First-principles data

According to vdW-DF-cx, Bi<sub>2</sub>O<sub>2</sub>S (No. 139) has a unit-cell volume (Z = 2) of 174.9 Å³.
According to r²SCAN+D3(BJ), C6H6AlIO2 (P-1) (remark: doubtful: the cell isn't fully relaxed) has a unit cell volume of 387.9 Å³ and a number of formula units Z of 2.
According to r²SCAN+SOC, Hf<sub>2</sub>GeN (No. 194) has a volume of the unit cell of 121.2 Å³, a number of formula units Z of 2 and a volume per atom of 15.15 Å³.
According to r2SCAN meta-GGA, Zr<sub>6</sub>Mo (No. 148) has a conventional cell volume (hexagonal axes, Z = 3) of 461.0 Å³.
At the r²SCAN+D3(BJ) level, SiSe<sub>2</sub> (No. 122) shows a cell volume of 305.7 Å³, a number of formula units Z of 4 and a volume per atom of 25.48 Å³.
At the r2SCAN meta-GGA level, La3Ce4Th4 (I4/mmm) shows a unit-cell volume (22 atoms) of 698.3 Å³.
According to DFT (PBEsol), Pt3Ni3Pb2 (P-4m2) has a cell volume (8 atoms) of 120.9 Å³ and a volume per atom of 15.11 Å³.
At the DFT (PBEsol) level, RuSiAsP (Pnma) shows a unit cell volume (16 atoms) of 255.4 Å³.
According to HSE06 hybrid DFT, ZrTiSi (No. 189) has a cell volume of 156.7 Å³ and a number of formula units Z of 3.
According to SevenNet-0 (machine-learned potential), berlinite (AlPO4) (P3121) has a volume of the unit cell of 247.9 Å³ and a number of formula units Z of 3.
According to MACE-MPA-0 (machine-learned potential), Cu3GaS4 (I-42m) has a unit cell volume of 297.1 Å³, a number of atoms in the cell of 16 and a volume per atom of 18.57 Å³.
According to DFT (PBE), Na<sub>2</sub>SnCl<sub>6</sub> (No. 225) has a unit cell volume (Z = 4) of 1002 Å³.